compound  symmetry  method  result
NaSr2AcTe4 (sodium strontium actinium telluride)  P2/m  GGA-PBEsol  conventional cell volume (Z = 1) 286.7 Å³
intermetallic Hf4CuZn  P4/mmm  r²SCAN  cell volume V (6 atoms) 114.2 Å³; volume per atom 19.04 Å³
PaC (protactinium carbide)  P4/mmm  r²SCAN+rVV10  volume of the conventional unit cell (6 atoms) 114.1 Å³
GaAl2N2As  P3m1  r²SCAN  conventional cell volume 166.9 Å³; number of formula units Z 2; volume per atom 13.91 Å³
MgCuZn  P-4m2  r²SCAN  volume of the conventional unit cell 178.8 Å³; number of formula units Z 4
LuN (lutetium nitride)  Fm-3m  r²SCAN  conventional cell volume (Z = 4) 106.3 Å³
intermetallic AuCa  Cmcm  PET-OMAD-S (machine-learned potential)  unit cell volume (Z = 4) 217.8 Å³
B32 LiAl  -  HSEsol  unit cell volume (Z = 8) 251.0 Å³
intermetallic ZrNiPd2  P4/mmm  r²SCAN  unit cell volume 60.04 Å³; number of atoms in the cell 4; volume per atom 15.01 Å³
Be2Zn2Te3Se  C2  PET-MAD-S 1.6 (machine-learned potential)  unit cell volume 382.9 Å³; number of formula units Z 2; volume per atom 23.93 Å³
intermetallic Pd4Al3Ga  Im-3m  HSE  unit cell volume 228.6 Å³; number of formula units Z 2; volume per atom 14.29 Å³
NaAsTe2  R-3m  r²SCAN+rVV10  volume of the unit cell (hexagonal axes, Z = 3) 337.9 Å³
AlF3  Fd-3m  GGA-PBE  unit-cell volume 928.0 Å³; number of atoms in the cell 64
BiGaWO6 (bismuth gallium tungsten oxide)  P312  GGA-PBEsol  unit cell volume (9 atoms) 113.9 Å³
Si6CGe5  C2  HISS+SOC  cell volume 448.3 Å³; number of atoms in the cell 24
Sr2SeTe  P4/mmm  PET-OMat-S (machine-learned potential)  unit cell volume 139.4 Å³; number of formula units Z 1; volume per atom 34.85 Å³